DFT results

Mo2W2ReS9Te in #8 / rVV10 (remark: another spin order may be lower) / total spin moment per formula unit 0.6 μB
CeBiSe2Cl2 in P4mm / TPSS (remark: another spin order may be lower) / total spin moment per formula unit 0.93 μB
CaMnSiCO6 in #146 / PBEsol (remark: another spin order may be lower) / total spin moment per formula unit 5.0 μB
Li2Sr4Mg6N7 in #156 / r2SCAN / total spin moment per formula unit 0.00 μB
LiScTe2 in #227 / r2SCAN / total spin moment per formula unit 0.00 μB
Zr2CoRu5B2 in #127 / r2SCAN / total spin moment per formula unit 3.08 μB
Ba2Pb2ZnF10 in #139 / r2SCAN / total spin moment per formula unit 0.00 μB
Sr3La3Al3Ti2ReO18 in #1 / HSE06 / total spin moment per formula unit 0.00 μB
Ca6TiO8 in #225 / r²SCANh / total spin moment per formula unit 0.00 μB
TiGe2O6 in #15 / PBEsol / total spin moment per formula unit 0.00 μB
MoIr3Co2 in P-6m2 / HLE17 (remark: another spin order may be lower) / total spin moment per formula unit 4.37 μB
Y2CuTe4 in #227 / r2SCAN / total spin moment per formula unit 0.00 μB